Simulation summary

CeAg3Sb2 (P-3m1, #164) was studied in DFT (r2SCAN) (remark: another spin order may be lower), where its total magnetic moment equals 1.00 μB/formula unit.
Within DFT (PBE), CrGeTe2 (P-3m1, #164) (remark: another spin order may be lower) is found to have a total magnetic moment per formula unit of 3.98 μB.
Within HSE06+D3, MgIn2Se4 (P21/m) is found to have a magnetic moment of 0.00 μB/formula unit.
layered perovskite Sr2MoO4 (I4/mmm, #139) was studied in DFT (PBEsol), where its total spin moment equals 0.00 μB/formula unit.
LiAl(CN2)2 (C222) was studied in rev-vdW-DF2, where its magnetic moment per formula unit equals 0.00 μB.
K2Cd3Te4 (P42/mcm) was studied in r2SCAN+rVV10, where its net magnetic moment equals 0.00 μB/formula unit.
CuCo3PtNi3 (P-4m2, #115) was studied in WC (remark: another spin order may be lower), where its net moment equals 7.18 μB/formula unit.
Sc3CrB7 (Cmcm, #63) was studied in DFT (r2SCAN), where its magnetic moment equals 0.00 μB/formula unit.
Within DFT (r2SCAN), ZrTa4N (I4/mmm, #139) is found to have a magnetic moment of 0.00 μB per formula unit.
Within DFT (r2SCAN), G-phase Ta6Co16Si7 is found to have a net magnetic moment of 0.00 μB per formula unit.
Within hybrid DFT (HSE06), calcium silicofluoride (R-3, #148) is found to have a total spin moment of 0.00 μB per formula unit.
Within DFT (r2SCAN), Sr6Sn2NF (Fm-3m, #225) is found to have a magnetic moment per formula unit of 0.00 μB.